Formula; Symmetry; Case; Functional; Result; observed
BaAgIn2; Cmcm; -; r2SCAN; volume 29 Å³ per atom; -
FeInTeO6; P42nm; -; r2SCAN+U; "mean phonon frequency (Fe) 241 cm-1; mean phonon frequency (In) 179 cm-1; mean phonon frequency (Te) 257 cm-1; mean phonon frequency (O) 461 cm-1"; -
BaGaAlSe4; P4/nbm; electrons; HSE06 with spin–orbit coupling; "Seebeck coefficient at 600 K (doping 1e+18 per cm³) -445 μV/K; Seebeck coefficient at 600 K (doping 1e+19 per cm³) -252 μV/K; Seebeck coefficient at 600 K (doping 1e+20 per cm³) -97 μV/K"; -
Sc2AuIn; P4/mmm; at 1 GPa; r2SCAN-L; volume 21 Å³ per atom; -
emplectite (CuBiS₂); -; -; r2SCAN+rVV10; formation energy -0.4 eV per atom; formation enthalpy -138.2 kJ/mol, or -0.3581 eV/atom (298 K, EMF)
rhombohedral BiLi₆KO₆; R-3m; n-type conduction; r2SCAN with spin–orbit coupling; "Seebeck coefficient at 300 K (doping 1e+18 per cm³) -417 μV/K; Seebeck coefficient at 300 K (doping 1e+19 per cm³) -225 μV/K; Seebeck coefficient at 300 K (doping 1e+20 per cm³) -76 μV/K; Seebeck coefficient at 300 K (doping 1e+21 per cm³) -18 μV/K"; -
hexagonal NiMn₃; P6₃/mmc; -; r2SCAN; "interband ε2 (0.5 eV) 34; interband ε2 (0.75 eV) 32; interband ε2 (1 eV) 30; interband ε2 (1.25 eV) 30; interband ε2 (1.5 eV) 29; interband ε2 (2 eV) 25"; -
RuRh2Pt; I4/mmm; -; r2SCAN; formation energy 0.0 eV per atom; -
trigonal SnTl₂TeO₆; P-31c; -; r2SCAN+rVV10; "electron mass (in the ab plane) 2.5 m_e; electron mass (along c) 0.73 m_e"; -
triclinic Cs₂Al₂O₉P₂; P-1; n-type conduction; r2SCAN with spin–orbit coupling; "Seebeck coefficient at 300 K (doping 1e+18 per cm³) -394 μV/K; Seebeck coefficient at 300 K (doping 1e+19 per cm³) -204 μV/K; Seebeck coefficient at 300 K (doping 1e+20 per cm³) -64 μV/K"; -
tetragonal Ir₄Sr₂GeAs₃; P-4m2; -; r2SCAN; "plasma frequency 3.57 eV; rms Fermi velocity 5.32 ×10⁵ m/s; resistivity times mean free path 21.4 ×10⁻¹⁶ Ω m²; lowest plasma frequency 1.91 eV; highest plasma frequency 4.16 eV; resistivity times mean free path along best axis 15.8 ×10⁻¹⁶ Ω m²"; -
orthorhombic SnMgAsP; I2₁2₁2₁; -; r2SCANh; magnetic moment 0.0 μB per atom; -